Computed values

crystal; space group; theory; remark; result
CoRe2O8; P-3m1; rev-vdW-DF2; -; total magnetic moment per formula unit 3.00 μB
RbNa2HoBr6; C2; r²SCAN+rVV10; 4f moments left out; magnetic moment 0.00 μB/formula unit
L12 PtFe3; Pm-3m; r2SCAN meta-GGA; -; total spin moment 9.40 μB per formula unit
LiBe4P3; Cmcm; HSE06 hybrid DFT; -; net magnetisation per formula unit 0.00 μ_B